Computed values

CaxPb1−xZrO3 (x = 0.5)/SrSnO3 heterojunction, pseudomorphic on LaScO3(001) by a dielectric-dependent hybrid + spin-orbit coupling (remark: this method failed a lab check: barrier for electrons) → electron barrier from the first layer into the second -1.71 eV
InAs1−xPx (x = 0.875)/InxGa1−xAs (x = 0.5625) heterojunction, pseudomorphic on InP(001) by HSE06 + spin-orbit coupling → electron barrier from the first layer into the second -0.269 eV, hole barrier from the first layer into the second -0.364 eV, calculated first layer's gap 1.234 eV, calculated second layer's gap 0.601 eV